{"formula": "Ag2GeHgS2Te2", "sg": "C2", "xc": "r2SCAN+SOC", "remark": "The undoped crystal's own electrons and holes change the coefficient by 10 μV/K or more up to 10¹⁹ per cm³ at 600 K and up to 10²⁰ at 900 K, and the second set's often at heavier doping and lower temperature too. Those values, of which some even have their sign reversed, hang on the gap, and on giving electrons and holes the same relaxation time. r2SCAN usually makes a gap too narrow. HSE06 gives these bands a gap of 0.75 eV", "thermopower S (undoped, best-conducting direction, 300 K) [μV K⁻¹]": -336, "thermopower S (undoped, best-conducting direction, 600 K) [μV K⁻¹]": -193, "thermopower S (undoped, best-conducting direction, 900 K) [μV K⁻¹]": -143, "S (undoped, second-best conducting axis, 300 K) [μV K⁻¹]": -318, "S (undoped, second-best conducting axis, 600 K) [μV K⁻¹]": -203, "S (undoped, second-best conducting axis, 900 K) [μV K⁻¹]": -150}
{"formula": "AsCa4NSe", "sg": "I4mm", "xc": "HSE06+SOC", "a-axis Seebeck coefficient α_a (undoped, T = 900 K) [μV K⁻¹]": -351}
{"formula": "AsKZn", "sg": "P63/mmc", "xc": "r2SCAN+SOC", "remark": "The undoped crystal's own electrons and holes change the coefficient by 10 μV/K or more up to 10¹⁸ per cm³ at 900 K, and the second set's often at heavier doping and lower temperature too. Those values hang on the gap, and on giving electrons and holes the same relaxation time. r2SCAN usually makes a gap too narrow. HSE06 gives these bands a gap of 1.15 eV", "thermopower S (undoped, T = 600 K) [μV K⁻¹]": -399, "thermopower S (undoped, T = 900 K) [μV K⁻¹]": -278}
{"formula": "stannite Cu2HgSiTe4", "sg": "I-42m", "xc": "r2SCAN+SOC", "remark": "The undoped crystal's own electrons and holes change the coefficient by 10 μV/K or more up to 10¹⁸ per cm³ at 300 K, up to 10¹⁹ at 600 K and up to 10²⁰ at 900 K, and the second set's often at heavier doping and lower temperature too. Those values, of which some even have their sign reversed, hang on the gap, and on giving electrons and holes the same relaxation time. r2SCAN usually makes a gap too narrow. HSE06 gives these bands a gap of 0.65 eV", "thermopower S (undoped, T = 300 K) [μV K⁻¹]": -151, "thermopower S (undoped, T = 600 K) [μV K⁻¹]": -107, "thermopower S (undoped, T = 900 K) [μV K⁻¹]": -90}